Computed values

We ran r2SCAN+rVV10 on Ge<sub>3</sub>O<sub>4</sub>F<sub>4</sub> in Cm, monoclinic and found that its cell volume is 768.9 Å³, its number of atoms in the cell is 66 and its volume per atom is 11.65 Å³. When Ta<sub>2</sub>Ti<sub>3</sub>CN<sub>4</sub> in Cm, monoclinic is calculated with PET-MAD-S 1.6 (machine-learned potential), the cell volume (20 atoms) is 206.8 Å³. We ran r²SCAN on Ba<sub>2</sub>Cu<sub>3</sub>O<sub>5</sub> in Imm2, orthorhombic and found that its cell volume is 644.8 Å³ and its number of atoms in the cell is 40. When BaPtSi3 in I4mm is calculated with HSE, the cell volume is 194.5 Å³ and the number of formula units Z is 2. We ran r2SCAN+rVV10 on RbLiBa<sub>2</sub>Th<sub>4</sub>CO<sub>3</sub>F<sub>12</sub> in C2/m, monoclinic and found that its cell volume (96 atoms) is 1464 Å³. We ran r²SCAN on Ge<sub>4</sub>SiO<sub>4</sub>Te<sub>2</sub>Se<sub>4</sub> in I-4, tetragonal and found that its cell volume is 883.8 Å³, its number of atoms in the cell is 30 and its volume per atom is 29.46 Å³. We ran r²SCAN on Nb<sub>2</sub>Co<sub>2</sub>In in P4/mbm, tetragonal and found that its cell volume (Z = 2) is 151.6 Å³. We ran r²SCAN on Tl<sub>2</sub>CrPuS<sub>4</sub> in P2/m, monoclinic and found that its cell volume (8 atoms) is 192.7 Å³ and its volume per atom is 24.09 Å³.